Computed values

We ran PET-MAD-S 1.6 (machine-learned potential) on Sn5Ge3 (P-43m) and found that its cell volume is 245.4 Å³ and its number of formula units Z is 1.